Calculated properties

ZnFe2Se4O12 in Pc
functional: r2SCAN+U
VB1–VB2 splitting in the spin channel of the VBM: 0.05 eV

Eu2CaTeO6 in R-3
functional: r2SCAN
VB1–VB2 splitting in the spin channel of the VBM: 0.00 eV

Ga4AuS7 in Pmn2_1
functional: r2SCAN+rVV10
VB1–VB2 splitting in the spin channel of the VBM: 0.00 eV

Ti3FeBi5O15 in P2_1
functional: r2SCAN+U
VB1–VB2 splitting in the spin channel of the VBM: 0.00 eV